Simulation summary

With HSEsol, we obtain for zinc-blende ZnSe (F-43m) a computed band gap of 2.35 eV. Experimentally, it has a band gap of 2.67 eV (cubic, 300 K).